Simulation summary

Formula & Space group & System & Functional & Remark & Result \\
\hline
IrAsTe & P21/c & - & r2SCAN & - & mean Bader basin volume V$_{Bader}$ of Ir 19.6 Å^3; mean Bader basin volume V$_{Bader}$ of As 18.3 Å^3; mean Bader basin volume V$_{Bader}$ of Te 24.1 Å^3 \\
C14H17N3O4S & P-1 & - & r2SCAN+rVV10 & - & electric field gradient (EFG) V$_{zz}$ at sulfur nuclei 21.7 ×10²¹ V/m²; EFG asymmetry parameter η at the S site 0.46; magnitude of the S quadrupole coupling constant 36.4 MHz; maximum sulfur nuclear quadrupole resonance (NQR) frequency 18.8 MHz \\
massicot (PbO) & - & promethium atom occupying a lead lattice site (Pm$_{Pb}$) & HSE06 & 4f levels left out & E(+/0) - E$_{VBM}$ 2.96 eV; E$_{CBM}$ - E(+/0) 0.00 eV \\
K$_{3}$Ac$_{2}$CdO$_{6}$ & C2/m, #12 & - & r2SCAN & - & calculated bandgap 0.00 eV \\